1. wurtzite MgSe: PBEsol unit-cell volume (4 atoms) 104.6 Å³, volume per atom 26.14 Å³
2. BaSrHfSnO6 (No. 216): PBE volume of the unit cell 575.8 Å³, number of atoms in the cell 40, volume per atom 14.39 Å³
3. Ge2TeSe6 (No. 162): rev-vdW-DF2 volume of the unit cell 223.7 Å³, number of atoms in the cell 9, volume per atom 24.85 Å³
4. Zn3GeN (No. 221): PBEsol unit cell volume 69.84 Å³, number of atoms in the cell 5, volume per atom 13.97 Å³